DFT results

melt-quenched amorphous Ni₅₀B₃₈Ta₁₂ by r2SCAN (remark: a learned potential made the glass; this method failed its lab check) => total thermal conductivity (600 K) 8.76 W/(m K)
melt-quenched amorphous W₄₀Ni₂₅P₂₅B₁₀ by r2SCAN (remark: a learned potential made the glass; this method failed its lab check) => total thermal conductivity (100 K) 1.54 W/(m K), total thermal conductivity (150 K) 2.17 W/(m K), total thermal conductivity (200 K) 2.78 W/(m K), total thermal conductivity (250 K) 3.38 W/(m K), total thermal conductivity (400 K) 5.21 W/(m K), total thermal conductivity (500 K) 6.46 W/(m K)
amorphous Cu90Hf10 by r2SCAN (remark: a learned potential made the glass; some cells are partly ordered; this method failed its lab check) => total thermal conductivity (100 K) 3.47 W/(m K), total thermal conductivity (150 K) 4.96 W/(m K), total thermal conductivity (200 K) 6.37 W/(m K), total thermal conductivity (250 K) 7.74 W/(m K), total thermal conductivity (400 K) 11.7 W/(m K), total thermal conductivity (500 K) 14.4 W/(m K)
melt-quenched amorphous W₇₁Zr₂₉ by r2SCAN (remark: a learned potential made the glass; some cells are partly ordered; this method failed its lab check) => total thermal conductivity (600 K) 10.8 W/(m K)
melt-quenched amorphous W₅₈Ta₃₇Y₅ by r2SCAN (remark: a learned potential made the glass; some cells are partly ordered; this method failed its lab check) => total thermal conductivity (600 K) 10.6 W/(m K)
amorphous Ti42N36Zr22 by r2SCAN (remark: a learned potential made the glass; this method failed its lab check) => total thermal conductivity (100 K) 1.39 W/(m K), total thermal conductivity (150 K) 1.98 W/(m K), total thermal conductivity (200 K) 2.53 W/(m K), total thermal conductivity (250 K) 3.05 W/(m K), total thermal conductivity (400 K) 4.60 W/(m K), total thermal conductivity (500 K) 5.64 W/(m K)
glassy W₆₀Si₄₀ by r2SCAN (remark: a learned potential made the glass; this method failed its lab check) => total thermal conductivity (100 K) 1.65 W/(m K), total thermal conductivity (150 K) 2.33 W/(m K), total thermal conductivity (200 K) 2.99 W/(m K), total thermal conductivity (250 K) 3.63 W/(m K), total thermal conductivity (400 K) 5.60 W/(m K), total thermal conductivity (500 K) 6.94 W/(m K)